Calculated properties

When GaAl2BSb4 (R3m) is calculated with GGA-PBEsol, the bulk modulus K is 59 GPa.
When MoP2Re (P63/mmc, no. 194) is calculated with r²SCAN, the bulk modulus K is 246 GPa.